First-principles data

KRbTl2O2 (Cm); r²SCAN; mean distance from the Rb site to its 3 nearest neighbours: 2.812 Å